Computed values

crystal & space group & theory & M_tot per f.u. [μ_B] \\
\hline
CrMn22C6 & Fm-3m & r²SCAN & 0.00 \\